Simulation summary

compound, space group, system, functional, remark, result, measured
InOCl on InSe, -, -, HSE06 with r2SCAN's spin-orbit shift, -, calculated E_g(InSe) 2.39 eV; calculated E_g(InOCl) 4.25 eV, -
rhombohedral Pt2CuAu, No. 166, -, r²SCAN, -, intensity reflection coefficient at 450 nm 60 %; intensity reflection coefficient at 550 nm 66 %; intensity reflection coefficient at 633 nm 69 %; intensity reflection coefficient at 650 nm 69 %, -
a-Si0.3333O0.6667, -, zinc atom occupying a silicon site, HSE, this method missed its lab check; a learned potential made the glass; HSE06 spreads holes too much in silica, "trap level σ over sites (vertical transition -1 → 0, energies from E_v) 0.14 eV; trap level σ over sites (vertical transition -1 → -2, energies from E_v) 0.31 eV; trap level σ over sites (vertical transition -2 → -1, energies from E_v) 0.38 eV", -
orthorhombic Cs2BaTe2, No. 72, -, N12-SX, -, calculated energy band gap 2.6 eV, -
barium titanate (11-20) (R3m)/barium orthostannate (001) (I4/mmm), -, -, r2SCAN+rVV10, -, work of separation 0.54 J/m²; shortest distance across the interface 2.67 Å; interfacial dipole energy 1.02 eV, -
LiPa2O5, C2/c, -, r²SCAN, -, site-projected magnetic moment of Pa 0.39 Bohr magnetons, -
orthorhombic Hf(SO4)2, No. 62, free carriers (electrons), r2SCAN+SOC, -, max. power factor/τ (T = 300 K) 15 ×10¹⁰ W/(m K² s); max. power factor/τ (T = 600 K) 24 ×10¹⁰ W/(m K² s); max. power factor/τ (T = 900 K) 27 ×10¹⁰ W/(m K² s), -
AgAlSe2, P42/m, -, r2SCAN+rVV10 shifted to the HSE06 gap, -, direct absorption edge (α = 1 μm⁻¹) 3.77 eV; calculated offset of the absorption onset above the band gap 0.51 eV; direct absorption edge (α = 10 μm⁻¹) 4.29 eV; 589 nm absorption coefficient due to k-conserving transitions 0.00 per μm; photovoltaic efficiency limit of a 0.5 μm film from direct optical transitions 0.3 %, -
rhombohedral V3W3Al2, No. 155, -, r²SCAN, -, electronic DOS at the Fermi energy 0.81 per eV per atom, -
1T-TiSe2, -, -, PBE0, -, rigidity modulus μ of the isotropic aggregate 14.0 GPa; effective isotropic Young modulus Y 33.3 GPa; Poisson's ratio (polycrystalline average) 0.188; elastic constant C11 115 GPa; elastic constant C12 23.2 GPa; elastic constant C13 0.9 GPa, "C11 = 120 GPa (trigonal, single crystal, inelastic neutron scattering), C12 = 42 GPa (trigonal, single crystal, inelastic neutron scattering)"
Y3PtO, Cmcm, -, r²SCAN, -, V/N 21 Å3/atom, -
tetragonal Cu5Zn4Si, No. 139, -, r²SCAN, -, ρ_calc 7.97 g/cm^3; decomposition energy (negative if stable) 65 meV atom⁻¹; cohesion energy 3.04 eV atom⁻¹; density of states at the Fermi energy 0.23 per eV per atom, -
orthorhombic K3Al2(AsO4)3, No. 33, -, r²SCAN, -, ⟨V_Bader⟩(K) 20.9 Å3; ⟨V_Bader⟩(Al) 3.6 Å3; ⟨V_Bader⟩(As) 8.0 Å3; ⟨V_Bader⟩(O) 19.1 Å3, -
orthorhombic C18H4F10O6, No. 41, -, r2SCAN+rVV10, -, "electron occupation of the 2p subshell per carbon atom 2.3; carbon 2p band centre (filled states only, valence band top at zero) -5.48 eV; electron occupation of the 1s subshell per hydrogen atom 0.6; hydrogen 1s band centre (filled states only, valence band top at zero) -5.29 eV; electron occupation of the 2p subshell per oxygen atom 4.4; oxygen 2p band centre (filled states only, valence band top at zero) -4.21 eV", -
orthorhombic HfZr6In, No. 65, P4/mmm configuration, r²SCAN, -, V/N 23 Å3/atom, -
beta-Cu5O2(SeO3)2Cl2, -, -, r2SCAN+U, -, MFA critical temperature T_c 96 K; Weiss constant θ -3.4 K; magnon bandwidth W 81 meV; maximum magnon velocity v_max 8.6 km s⁻¹, -
VMnCoIr, Pmmm, 193Ir Mössbauer spectrum, r²SCAN, -, chemical isomer shift of Ir relative to iridium metal 1.51 mm/s, -
triclinic PtAuF6, No. 2, -, r²SCAN, -, site-projected magnetic moment of Pt 0.05 Bohr magnetons, -
tetragonal BaTe3, No. 113, -, HSE06+SOC, -, intrinsic conductivity per unit relaxation time (σ/τ) at T = 900 K 0.0029 ×10¹⁸ per Ω m s, -
rhombohedral Al2PAs, No. 166, -, PET-OMat-S (machine-learned potential), -, "lowest zone-centre optic mode frequency (negative when imaginary) 55.64 1/cm; κ_l,avg (300 K) 37.22 W m-1 K-1; κ_L perpendicular to c at 300 K 43.87 W m-1 K-1; c-axis phonon thermal conductivity κ_ph at T = 300 K 23.92 W m-1 K-1; mean phonon thermal conductivity κ_ph at 300 K, excluding phonon-isotope scattering 37.22 W m-1 K-1", -
lead(111)/niobium pentoxide (100), -, -, r2SCAN+rVV10 with HSE06 band edges, -, n-type Schottky barrier 0.33 eV, -
rhombohedral RbInO2, No. 166, -, r2SCAN+SOC, -, spin splitting ΔE_VB 0.00 meV; spin-splitting parameter α of the valence band 0.00 eV Å; spin-orbit-induced spin splitting in the conduction band 0.00 meV; SOC-induced spin-splitting parameter α (conduction band) 0.00 eV Å, -
orthorhombic Sr3CaS4, No. 65, -, "full matrix elements in PBEsol, on HSE06's bands", -, hole mobility μ_h (full matrix elements) 20 cm²/(V s), -
orthorhombic VO(AsO4), No. 62, -, r²SCAN, has imaginary modes, electronic part of the relative permittivity (ε_el) 4.14; optical refractive index 2.04; birefringence 0.185; reflectivity below the band gap 0.116; electronic polarizability 11.1 Å³ per formula unit; largest ω_LO among the polar modes 1085 1/cm, -